When Bi2BaKO6 [Fm-3m] is calculated with r2SCAN+rVV10, the shear modulus is 79 GPa and the Young's modulus is 198 GPa.
When SnAgBr3 [P1] is calculated with PBEsol, the volume is 34 Å³ per atom.